DFT results

At the r²SCAN+rVV10 level, NaSbBr2Cl4 (P4_2/m, #84) shows a band centre from the valence band top (filled shells, Cl 3p) of -1.70 eV.

According to DFT (r2SCAN), ordered Hf0.5Zr0.5Cr2 (F222, #22) has a states at Fermi level with spin-orbit coupling of 0.51 per eV per atom and a cohesive energy with spin-orbit coupling of 4.16 eV/atom.

At the hybrid DFT (HSE06) level, Sr4In3AuN4 (I4mm, #107) (biaxially strained by -0.75% in the (001) plane) shows a computed band gap of 0.00 eV.

According to hybrid DFT (HSE06), MnCoGa (I4mm) (remark: doubtful; without LO-TO splitting) has a highest zone-center phonon of 255 cm-1.